Simulation summary

Bi₂Te (P3̄m1, No. 164), start: r²SCAN
functional: G0W0 from r2SCAN
G0W0 electron lifetime at 2 eV: 14.7 fs
G0W0 electron inelastic mean free path at 2 eV: 9.6 nm
G0W0 hole lifetime at 2 eV: 18.5 fs
hole IMFP at 2 eV (G0W0): 11.1 nm
G0W0 electron inelastic mean free path at 5 eV: 1.7 nm

NiMgO₂ (I4₁/amd, No. 141)
functional: r2SCAN+U
mean Mg on-site force constant: 183 N/m
mean Ni on-site force constant: 211 N/m
mean O on-site force constant: 191 N/m

TiSc₃O₆ (Ia3̄, No. 206)
functional: r2SCAN+rVV10
mass density: 4.00 g/cm³
energy relative to competing phases: 22 meV per atom
cohesive energy per atom: 7.19 eV per atom

AlZnCu₂ (P4/mmm, No. 123)
functional: DFT (r2SCAN)
Cu 3d orbital occupancy per atom: 9.8
DOS-weighted average of E − EF over occupied Cu 3d states: -4.00 eV
Zn 3d orbital occupancy per atom: 10
DOS-weighted average of E − EF over occupied Zn 3d states: -8.06 eV
Al 3p orbital occupancy per atom: 3.0
DOS-weighted average of E − EF over occupied Al 3p states: -4.37 eV

Al₆ON₃ (P3m1, No. 156)
functional: DFT (r2SCAN)
formation enthalpy: -1.27 eV per atom

Ga₂Ir₄FeMn (P4/mmm, No. 123)
functional: DFT (r2SCAN)
unscreened plasma energy of the conduction electrons: 3.83 eV
unscreened plasma energy (minimum over polarisation directions): 3.76 eV
ħω of the lowest plasmon: 20.41 eV
solar absorptance of an opaque sample: 49 %
luminous transmittance T_lum for a 10 nm thin film: 19 %
width of the hyperbolic region: 0.00 eV

R-3m Bi3Se4(0001) on Fm-3m HfO2(111)
functional: r2SCAN+rVV10
remark: this method failed a lab check: work of separation
work of separation W_sep: 0.30 J m⁻²

ScClI₂ (C2/m, No. 12), atomically thin sheet, 2L
functional: PET-OMat-S+D3(BJ) (machine-learned potential)
cleaving energy: 0.19 J m⁻²

Y₅GeP₄ (I4/m, No. 87)
functional: DFT (r2SCAN)
average Bader volume of Y: 15.3 Å^3
average Bader volume of Ge: 32.8 Å^3
average Bader volume of P: 31.0 Å^3

Ta₄RhCo₂Se₁₂ (C2/m, No. 12)
functional: r2SCAN+rVV10
layer strain upon isolation from the bulk: -0.2 %
bulk interlayer spacing: 6.60 Å
shortest interatomic distance between layers: 3.53 Å

NiErGe₂ (Cmcm, No. 63)
functional: DFT (r2SCAN)
real part of the dielectric constant at a wavelength of 633 nm: 2.5
ε2 at 633 nm: 16

Zn₃Pd₂Zr (P4mm, No. 99), lattice parameters set to TiPd₂Zn₃ values
functional: DFT (PBEsol)
average DOS within approximately ±0.2 eV of the Fermi level: 0.608 states/eV per atom